r2SCAN0 run on B5AlN4P2 (space group #146) finished: calculated min. direct gap = 4.535 eV, 50th-percentile optical transition energy = 9.247 eV
WC run on Rb3SbO4 (space group Imm2) finished: calculated min. direct gap = 2.513 eV
r2SCAN+D3(BJ) run on beta-SeO2 (space group Pmc21), -1.6% biaxial strain in the (001) plane finished: calculated min. direct gap = 4.428 eV
PBEsol run on PbCd3S4 (space group #8), +2% (100) biaxial strain finished: calculated min. direct gap = 1.788 eV
HSE06 run on Rb4PI (space group R-3m) finished: calculated min. direct gap = 0.588 eV, Voigt–Reuss–Hill shear modulus = 4.57 GPa, E_Hill = 11.63 GPa, C11 = 16.58 GPa, C12 = 7.21 GPa, C13 = 4.94 GPa
r2SCAN run on Mg2Si (111) surface (space group #225), slab thickness = 11.0 Å finished: calculated min. direct gap = 1.642 eV; vs observed: bulk Mg2Si (antifluorite, Fm-3m): smallest direct gap 2.27 eV (E0 transition at k = 0, tentative assignment, electroreflectance)
r2SCAN run on LaTaO4 (space group I41/a), +2.4% biaxial strain in the (001) plane finished: calculated min. direct gap = 5.213 eV
HSEsol run on BaPb2P2O8 (space group #160) finished: calculated min. direct gap = 5.013 eV
LDA run on HgP2 (space group #160) finished: calculated min. direct gap = 0.763 eV
HSE06 run on RuGa2 (space group #70), -0.5% (001) biaxial strain finished: calculated min. direct gap = 1.504 eV, ΔE vs. the undeformed cell = 0.673 meV per atom, ⟨σ∥⟩ (tension positive) = -1.643 GPa
GW (G₀W₀@HSE06) run on CsBr (space group #160) finished: calculated min. direct gap = 6.936 eV; vs observed: CsBr (Pm-3m): band gap 7.3 eV
TPSS run on NaLiV2S4 (space group #164), lattice parameters set to NaLiTa2S4 values finished: calculated min. direct gap = 0.679 eV
evGW@r2SCAN run on CsYHgBr6 (space group #149), P = 3 GPa finished: calculated min. direct gap = 4.526 eV
evGW0@r2SCAN run on ordered Si0.5Sn0.5 (space group #216) finished: calculated min. direct gap = 1.445 eV
PBEsol run on fergusonite LuNbO4 (space group #15) finished: calculated min. direct gap = 3.676 eV
HISS run on K2PtSb2 (space group Cmcm) finished: calculated min. direct gap = 1.313 eV
HSE06 run on rhombohedral KNbO3 (space group #160), +2% (0001) biaxial strain, out-of-plane dimension fixed finished: calculated min. direct gap = 4.786 eV
PBE0 run on ZnIn2SiN4 (space group I-42m) finished: calculated min. direct gap = 3.040 eV
N12-SX run on AlSb (space group F-43m), +2.4% biaxial strain in the (110) plane finished: calculated min. direct gap = 1.887 eV; vs observed: unstrained AlSb (F-43m): smallest direct gap 2.27 eV (300 K)
LDA run on ordered Sc0.75Ga0.25N (space group #139) finished: calculated min. direct gap = 0.441 eV
N12-SX run on Cu2GaTlS4 (space group #121) finished: calculated min. direct gap = 0.606 eV
B3LYP run on Al4S4BrClI2 (space group P1) finished: calculated min. direct gap = 3.273 eV
HSE06 run on Al2Ga2P3As (space group #156) finished: calculated min. direct gap = 2.231 eV
r2SCAN run on ordered Ga0.625Al0.375P (space group #38) finished: calculated min. direct gap = 1.905 eV
HSE12s run on BaPbF6 (space group #148), sheared by +4.5% between the [1-100] and [0001] axes finished: calculated min. direct gap = 5.986 eV
HSE06 run on ordered K0.5Li0.5Br (010) surface (space group #63), slab thickness = 7.2 Å finished: calculated min. direct gap = 5.031 eV
PBE0 run on Ga2CS (space group #115) finished: calculated min. direct gap = 3.451 eV
HSE06 run on Sc5CuSe6S2 (space group #160), -0.5% (0001) biaxial strain finished: calculated min. direct gap = 1.971 eV, ΔE vs. the undeformed cell = 0.439 meV per atom, ⟨σ∥⟩ (tension positive) = -0.524 GPa
r2SCAN+D3(BJ) run on C9H11NO3 (space group #1) finished: calculated min. direct gap = 3.841 eV
BLYP run on Na2Au2SeS5 (space group C2) finished: calculated min. direct gap = 1.540 eV
DD-PBE0 run on NaCuSe (space group Cmcm), at 4 GPa finished: calculated min. direct gap = 3.079 eV
DD-r2SCANH run on C6Br8O4 (space group #2), P = 3 GPa finished: calculated min. direct gap = 4.176 eV